r2SCAN+U+rVV10 run on orthorhombic C3H7CoNO7 (#19) finished: N-site V_zz = 8.83 ×10²¹ V/m², electric field gradient asymmetry η at the nitrogen nucleus = 0.13, unsigned quadrupole coupling constant (QCC) of N = 4.36 MHz, highest zero-field quadrupole resonance frequency of the N nuclei = 3.42 MHz, Co-site V_zz = 10.4 ×10²¹ V/m², electric field gradient asymmetry η at the cobalt nucleus = 0.22